First-principles data

I4/mmm MoSi2(001) on Cmcm YSi(111); r²SCAN+rVV10; W_sep: 2.27 J/m²; shortest distance across the interface: 2.30 Å; work function of MoSi2 minus that of YSi: 0.945 eV
CuBa2O2Cl (R-3m); r2SCAN; percent a-axis strain at 1% volumetric strain: 0.29; % change in c per 1% change in cell volume: 0.42